Calculations on a film of post-perovskite CaPtO3(010) on orthorhombic Ca2SnO4(010) with r2SCAN+rVV10 with HSE06 band edges yield a valence band offset of the film with respect to the substrate of 0.789 eV and a conduction band offset of the film with respect to the substrate of -0.577 eV.

Calculations on SrIn2As2 (space group P2/m) with r2SCAN+rVV10 yield an E_form of -0.78 eV/atom.

Calculations on Sc4GaO (space group Cmcm) with r²SCAN yield an average volume of scandium atoms by Bader partitioning of 15.0 Å^3, an average volume of gallium atoms by Bader partitioning of 34.1 Å^3 and an average volume of oxygen atoms by Bader partitioning of 11.8 Å^3.

Calculations on Cd2Mg3SSe4 (space group R3m) with MACE-MPA-0 (machine-learned potential) yield a softest optical mode frequency at q = 0 (negative if unstable) of 28.01 cm^-1.

With r2SCAN+rVV10+SOC, we obtain for Ce2N2Se (space group P-3m1) (-2% biaxial strain in the (0001) plane) an atomic volume of 18.0 Å³/atom.

With r²SCAN, we obtain for NiAl2 (space group Fm-3m) a ρ of 4.17 g/cm^3, an E_compound − E_competing phases of 89 meV atom⁻¹, a cohesive energy (E_coh) of 4.39 eV/atom and a Fermi-level density of states of 0.42 per eV per atom.

Calculations on Zn(C2NF3)2(AsF6)2 (space group P21/c) with r2SCAN+rVV10 yield a calculated band gap of 6.45 eV.

With r²SCAN, we obtain for V2WRe2 (space group R-3m) an atomic volume of 14.3 Å³/atom.

Calculations on Fe2Al (space group P-3m1) with r²SCAN yield an atomic volume of 12.3 Å³/atom.

With r²SCAN, we obtain for HfCu2Al5 (space group I4/mmm) a shear elastic modulus of 76.3 GPa, a tensile modulus of 190 GPa, a Poisson ratio (ν) of 0.24, a ρ of 6.15 g/cm^3, a hydrostatic bulk modulus of 123 GPa and a universal anisotropy of 0.48.

With r²SCAN, we obtain for MgIr3Al2 (space group P4/mmm) an intraband plasma frequency of 6.13 eV, an RMS Fermi velocity of 11.0 ×10⁵ m/s, a product of electrical resistivity ρ and carrier mean free path λ of 14.6 ×10⁻¹⁶ Ω m², a lowest free-carrier plasma energy of 5.50 eV, a maximum plasma frequency of 6.43 eV and a product of bulk resistivity and mean free path (ρ0λ) along the optimal axis of 13.2 ×10⁻¹⁶ Ω m².

Calculations on LaAu2Si2 (space group I4/mmm) with r²SCAN yield a η of the EFG at La of 0.00 and a η of the EFG at Si of 0.00.

Calculations on C20H16N14Ni (space group P-1) with r2SCAN+rVV10 yield a H 1s electron count per atom (filled states) of 0.6 and a barycentre of the filled part of the H 1s band referenced to the valence band edge Ev of -6.48 eV.

With r2SCAN+rVV10, we obtain for amorphous Hf61Ba39 oxide (remark: a learned potential made the glass; this method failed its lab check; its conductivities tend to be low) an Allen–Feldman thermal conductivity κAF at T = 100 K of 0.333 W/m-K, an Allen–Feldman thermal conductivity κAF at T = 150 K of 0.426 W/m-K, an Allen–Feldman thermal conductivity κAF at T = 200 K of 0.493 W/m-K, an Allen–Feldman thermal conductivity κAF at T = 250 K of 0.541 W/m-K, an Allen–Feldman thermal conductivity κAF at T = 400 K of 0.615 W/m-K and an Allen–Feldman thermal conductivity κAF at T = 500 K of 0.637 W/m-K.

Calculations on GdCuSnSe3 (space group Cmcm) with r²SCAN yield a Cu quadrupolar coupling constant CQ (absolute value) of 4.98 MHz, a highest pure quadrupole resonance frequency of copper of 2.49 MHz, an electric field gradient Vzz at Sn of -3.94 ×10²¹ V/m² and a η of the EFG at Sn of 0.09.

Calculations on Cd substituting for Sb (5-fold site) in Sr2Rh4BiSb3 (space group C222) (1 in 9) with r²SCAN yield a DOS within ~0.4 eV of EF of 0.606 states/eV per atom.